r²SCAN predicts that Mo4Fe4Si7 in I4/mmm has a K0 of 211 GPa.

r²SCAN gives Nb10C7 in C2/m a K0 of 236 GPa.

r2SCAN+U gives TaWO5 in C2/c a K0 of 226 GPa.

r2SCAN+rVV10 gives Mo9NiSi6 in I-42m a K0 of 256 GPa.